Computed values

When the thulium rhodium germanide Tm4Rh7Ge6 (#229) is calculated with r2SCAN, the unscreened intraband plasma energy is 2.87 eV, the lowest bulk plasmon energy is 17.14 eV, the solar-weighted absorptance of an optically thick sample is 48 %, the luminous transmittance T_lum for a 10 nm thin film is 18 % and the mean imaginary dielectric constant ε₂ due to interband transitions at wavelengths of 800 to 2500 nm is 23.
We ran r2SCAN on the iron cobalt rhodium nitride FeCo2RhN (#123) and found that its unscreened intraband plasma energy is 3.79 eV, its smallest principal value of unscreened ħω_p is 3.66 eV, its lowest bulk plasmon energy is 9.45 eV, its solar-weighted absorptance of an optically thick sample is 43 %, its luminous transmittance T_lum for a 10 nm thin film is 18 % and its energy width ΔE of the hyperbolic window is 0.00 eV.
We ran r2SCAN on the Ni-Cu compound NiCu3 (#194) and found that its unscreened intraband plasma energy is 5.96 eV, its negative of the ratio of the real to the imaginary part of the permittivity at 633 nm is 0.49, its solar-weighted absorptance of an optically thick sample is 33 %, its luminous transmittance T_lum for a 10 nm thin film is 24 % and its mean imaginary dielectric constant ε₂ due to interband transitions at wavelengths of 800 to 2500 nm is 29.
We ran r²SCAN+rVV10 on SnTaS3 (Pnma) and found that its unscreened intraband plasma energy is 2.27 eV, its smallest principal value of unscreened ħω_p is 0.92 eV, its lowest bulk plasmon energy is 0.92 eV, its transparency bandwidth above the plasmon resonance is 0.00 eV, its solar-weighted absorptance of an optically thick sample is 62 % and its luminous transmittance T_lum for a 10 nm thin film is 44 %.
We ran r2SCAN on the nickel copper germanide Ni5CuGe3 (#193) and found that its unscreened intraband plasma energy is 4.32 eV, its smallest principal value of unscreened ħω_p is 4.14 eV, its lowest bulk plasmon energy is 18.85 eV, its negative of the ratio of the real to the imaginary part of the permittivity at 633 nm is 0.00, its solar-weighted absorptance of an optically thick sample is 44 % and its luminous transmittance T_lum for a 10 nm thin film is 36 %.
We ran r²SCAN+rVV10 on ScTeSe4 (#12) and found that its unscreened intraband plasma energy is 2.55 eV, its smallest principal value of unscreened ħω_p is 2.06 eV, its lowest bulk plasmon energy is 7.24 eV, its solar-weighted absorptance of an optically thick sample is 64 %, its luminous transmittance T_lum for a 10 nm thin film is 40 % and its energy width ΔE of the hyperbolic window is 0.00 eV.
When Mn7SnN2 (P4/mmm) is calculated with r2SCAN, the unscreened intraband plasma energy is 3.39 eV, the lowest bulk plasmon energy is 14.66 eV, the solar-weighted absorptance of an optically thick sample is 49 %, the luminous transmittance T_lum for a 10 nm thin film is 31 %, the energy width ΔE of the hyperbolic window is 0.00 eV and the mean imaginary dielectric constant ε₂ due to interband transitions at wavelengths of 800 to 2500 nm is 26.
We ran r²SCAN+rVV10 on Y6Ge2TeSe3 (#12) and found that its unscreened intraband plasma energy is 3.59 eV, its smallest principal value of unscreened ħω_p is 3.06 eV, its lowest bulk plasmon energy is 16.08 eV, its solar-weighted absorptance of an optically thick sample is 62 %, its luminous transmittance T_lum for a 10 nm thin film is 48 % and its energy width ΔE of the hyperbolic window is 0.00 eV.
When FeNp2N3 (Immm) is calculated with r2SCAN, the unscreened intraband plasma energy is 2.91 eV, the smallest principal value of unscreened ħω_p is 2.27 eV, the lowest bulk plasmon energy is 14.04 eV, the solar-weighted absorptance of an optically thick sample is 56 %, the luminous transmittance T_lum for a 10 nm thin film is 44 % and the energy width ΔE of the hyperbolic window is 0.00 eV.
When the Sc-Mg-Au-Zn compound ScMgAu2Zn2 (#164) is calculated with r2SCAN, the unscreened intraband plasma energy is 6.07 eV, the smallest principal value of unscreened ħω_p is 6.02 eV, the lowest bulk plasmon energy is 11.53 eV, the negative of the ratio of the real to the imaginary part of the permittivity at 633 nm is 0.45, the solar-weighted absorptance of an optically thick sample is 33 % and the luminous transmittance T_lum for a 10 nm thin film is 33 %.
We ran r2SCAN on BaNiPdSb2 (I-4m2) and found that its unscreened intraband plasma energy is 4.38 eV, its smallest principal value of unscreened ħω_p is 4.20 eV, its lowest bulk plasmon energy is 12.31 eV, its negative of the ratio of the real to the imaginary part of the permittivity at 633 nm is 0.14, its solar-weighted absorptance of an optically thick sample is 49 % and its luminous transmittance T_lum for a 10 nm thin film is 42 %.
When the calcium tantalum oxide Ca6TaO8 (#225) is calculated with r2SCAN, the unscreened intraband plasma energy is 2.09 eV, the lowest bulk plasmon energy is 1.15 eV, the transparency bandwidth above the plasmon resonance is 0.32 eV, the solar-weighted absorptance of an optically thick sample is 83 %, the luminous transmittance T_lum for a 10 nm thin film is 98 % and the mean imaginary dielectric constant ε₂ due to interband transitions at wavelengths of 800 to 2500 nm is 0.63.
When the titanium tungsten nitride Ti3WN4 (#221) is calculated with r2SCAN, the unscreened intraband plasma energy is 8.43 eV, the lowest bulk plasmon energy is 16.20 eV, the negative of the ratio of the real to the imaginary part of the permittivity at 633 nm is 4.1, the solar-weighted absorptance of an optically thick sample is 16 %, the luminous transmittance T_lum for a 10 nm thin film is 52 % and the mean imaginary dielectric constant ε₂ due to interband transitions at wavelengths of 800 to 2500 nm is 19.
When ScGa4 (Imma) is calculated with r2SCAN, the unscreened intraband plasma energy is 4.76 eV, the smallest principal value of unscreened ħω_p is 4.15 eV, the lowest bulk plasmon energy is 14.41 eV, the negative of the ratio of the real to the imaginary part of the permittivity at 633 nm is 0.48, the solar-weighted absorptance of an optically thick sample is 28 % and the luminous transmittance T_lum for a 10 nm thin film is 11 %.
When SrCuAlGe2 (I-4m2) is calculated with r2SCAN, the unscreened intraband plasma energy is 3.44 eV, the smallest principal value of unscreened ħω_p is 3.12 eV, the lowest bulk plasmon energy is 14.38 eV, the solar-weighted absorptance of an optically thick sample is 50 %, the luminous transmittance T_lum for a 10 nm thin film is 24 % and the energy width ΔE of the hyperbolic window is 0.00 eV.
When the Fe-Pt compound Fe2Pt (#194) is calculated with r2SCAN, the unscreened intraband plasma energy is 4.65 eV, the lowest bulk plasmon energy is 19.81 eV, the solar-weighted absorptance of an optically thick sample is 40 %, the luminous transmittance T_lum for a 10 nm thin film is 17 %, the energy width ΔE of the hyperbolic window is 0.00 eV and the mean imaginary dielectric constant ε₂ due to interband transitions at wavelengths of 800 to 2500 nm is 30.
When Ni6Sn2P (P-62m) is calculated with r2SCAN, the unscreened intraband plasma energy is 3.73 eV, the smallest principal value of unscreened ħω_p is 3.63 eV, the lowest bulk plasmon energy is 18.05 eV, the negative of the ratio of the real to the imaginary part of the permittivity at 633 nm is 0.20, the solar-weighted absorptance of an optically thick sample is 41 % and the luminous transmittance T_lum for a 10 nm thin film is 22 %.
When the Ni-In-Sn compound NiInSn3 (#12) is calculated with r2SCAN, the unscreened intraband plasma energy is 4.08 eV, the smallest principal value of unscreened ħω_p is 3.72 eV, the lowest bulk plasmon energy is 13.41 eV, the negative of the ratio of the real to the imaginary part of the permittivity at 633 nm is 0.56, the solar-weighted absorptance of an optically thick sample is 26 % and the luminous transmittance T_lum for a 10 nm thin film is 11 %.
We ran r²SCAN+rVV10 on BaAu2BiP (P21/m) and found that its unscreened intraband plasma energy is 3.84 eV, its smallest principal value of unscreened ħω_p is 0.82 eV, its lowest bulk plasmon energy is 11.13 eV, its solar-weighted absorptance of an optically thick sample is 50 %, its luminous transmittance T_lum for a 10 nm thin film is 26 % and its energy width ΔE of the hyperbolic window is 0.90 eV.
When the Ti-Mn-Fe compound Ti2MnFe (#225) is calculated with r2SCAN, the unscreened intraband plasma energy is 5.82 eV, the lowest bulk plasmon energy is 15.65 eV, the solar-weighted absorptance of an optically thick sample is 43 %, the luminous transmittance T_lum for a 10 nm thin film is 28 % and the mean imaginary dielectric constant ε₂ due to interband transitions at wavelengths of 800 to 2500 nm is 22.
When RbCdIn6 (P4/mmm) is calculated with r2SCAN, the unscreened intraband plasma energy is 3.90 eV, the smallest principal value of unscreened ħω_p is 2.42 eV, the lowest bulk plasmon energy is 10.11 eV, the negative of the ratio of the real to the imaginary part of the permittivity at 633 nm is 0.38, the solar-weighted absorptance of an optically thick sample is 31 % and the luminous transmittance T_lum for a 10 nm thin film is 23 %.
When Sc4AgZnAl2 (R-3m) is calculated with r2SCAN, the unscreened intraband plasma energy is 3.10 eV, the lowest bulk plasmon energy is 13.22 eV, the negative of the ratio of the real to the imaginary part of the permittivity at 633 nm is 0.05, the solar-weighted absorptance of an optically thick sample is 47 %, the luminous transmittance T_lum for a 10 nm thin film is 27 % and the energy width ΔE of the hyperbolic window is 0.00 eV.
We ran r²SCAN+U+rVV10 on the copper nickel fluoride CuNiF2 (#166) and found that its unscreened intraband plasma energy is 3.81 eV, its smallest principal value of unscreened ħω_p is 0.16 eV, its lowest bulk plasmon energy is 3.83 eV, its onset of interband transitions is 0.76 eV, its transparency bandwidth above the plasmon resonance is 1.74 eV and its negative of the ratio of the real to the imaginary part of the permittivity at 633 nm is 0.30.
We ran r2SCAN on the Mn-Pd-Ag compound MnPd4Ag3 (#139) and found that its unscreened intraband plasma energy is 5.75 eV, its negative of the ratio of the real to the imaginary part of the permittivity at 633 nm is 0.20, its solar-weighted absorptance of an optically thick sample is 37 %, its luminous transmittance T_lum for a 10 nm thin film is 25 %, its energy width ΔE of the hyperbolic window is 0.00 eV and its mean imaginary dielectric constant ε₂ due to interband transitions at wavelengths of 800 to 2500 nm is 24.